- Na4TiS4 (No. 62): r2SCAN+rVV10 with independent particles and HSE06's gap, where absorption reaches 1 per μm photon energy at which absorption reaches 1 per μm 3.74 eV
- Li2IrGa (No. 216): DFT-r2SCAN density 8.74 g/cm³, cohesive energy 3.73 eV/atom, states at Fermi level 0.27 per eV per atom